Simulation summary

formula; symmetry; method; remark; result
Tl2GeO3; Cmc2_1; r2SCAN; -; unit cell volume (24 atoms) 450.5 Å³
Si4CSn2Ge; P1; r2SCAN; -; "unit cell volume (Z = 2) 321.2 Å³; volume per atom 20.07 Å³"
CuPt-ordered InGaSb2; R3m; TPSS; -; "unit cell volume (hexagonal axes) 392.1 Å³; number of formula units Z 3"
low cristobalite (silicon dioxide); -; BKS (force field); -; "unit cell volume 158.1 Å³; number of atoms in the cell 12; volume per atom 13.18 Å³"
Na2Bi5; P4/mbm; r²SCAN+rVV10; -; "unit cell volume 414.7 Å³; number of formula units Z 2"
MgZnSnO4; Imma; PBEsol; -; unit cell volume (Z = 4) 328.6 Å³
In2AsTe; R-3m; r²SCAN+rVV10; -; "unit cell volume (hexagonal axes) 309.0 Å³; number of formula units Z 3; volume per atom 25.75 Å³"
Sc3AlN4; I4/mmm; PET-OMAD-S (machine-learned potential); -; "unit cell volume 168.4 Å³; number of formula units Z 2"
CsScS2; P63/mmc; PBEsol; -; "unit cell volume 198.4 Å³; number of formula units Z 2"
AuCuSn2; P3m1; PBE; -; unit cell volume (12 atoms) 258.0 Å³
Mg7ScRh2Ag6; I4mm; PBEsol; -; "unit cell volume (32 atoms) 546.2 Å³; volume per atom 17.07 Å³"
Sr3Mg2CdZn3Sb6; P3m1; r2SCAN; -; "unit cell volume (Z = 1) 433.2 Å³; volume per atom 28.88 Å³"
PtNi2Ga; I-4m2; LDA; -; "unit cell volume 96.32 Å³; number of atoms in the cell 8"
TaZr2TiN4; Cmmm; MACE-MPA-0 (machine-learned potential); -; unit cell volume (Z = 2) 181.0 Å³
Co6PtNi5; Immm; EAM (force field); -; "unit cell volume 269.1 Å³; number of atoms in the cell 24; volume per atom 11.21 Å³"
CsGaSnS4; P2/c; r²SCAN+rVV10; -; "unit cell volume 422.1 Å³; number of formula units Z 2"
BaPdO3; C2/m; vdW-DF; -; "unit cell volume 317.6 Å³; number of formula units Z 4"
Pt7Ge; I-42m; r2SCAN; -; "unit cell volume 245.0 Å³; number of formula units Z 2; volume per atom 15.31 Å³"
Hg3Cd8FeTe12; P1; r²SCAN+rVV10; -; "unit cell volume 816.7 Å³; number of formula units Z 1"
InCuSnBi; P3m1; PBE; -; "unit cell volume 104.6 Å³; number of formula units Z 1"
C13H15FO2; P-1; r²SCAN+rVV10; -; "unit cell volume 518.3 Å³; number of formula units Z 2; volume per atom 8.360 Å³"
ScGaN2; Cm; HSE06; -; "unit cell volume 199.5 Å³; number of formula units Z 4"
SrBi2O6; P6_3/mcm; r2SCAN; -; "unit cell volume 291.6 Å³; number of atoms in the cell 18"
SnSi3; Cmcm; PET-OMAD-S (machine-learned potential); -; "unit cell volume 369.8 Å³; number of formula units Z 4"
Sn2BiSb2; R-3m; r²SCAN+rVV10; -; "unit cell volume (hexagonal axes) 445.1 Å³; number of formula units Z 3"
Cu4AlGaO7; P63/mmc; SevenNet-0 (machine-learned potential); -; "unit cell volume 285.5 Å³; number of formula units Z 2; volume per atom 10.98 Å³"
Ga4Sb2AsP; P-42m; PBE; -; "unit cell volume 208.2 Å³; number of formula units Z 1"
Y2C2I; C2/m; r²SCAN+rVV10; -; unit cell volume (Z = 2) 205.5 Å³
ScInAl2N4; C2/m; r2SCAN; -; "unit cell volume 161.8 Å³; number of formula units Z 2"
MgMnNi4Au2N2; I4/mmm; MACE-MPA-0 (machine-learned potential); not the ground state; "unit cell volume 240.3 Å³; number of atoms in the cell 20"
BiSbO3; P4_1; r2SCAN; -; unit cell volume (Z = 4) 321.4 Å³
LiAgIn2S4; I-4; r²SCAN+rVV10; -; "unit cell volume 373.4 Å³; number of atoms in the cell 16"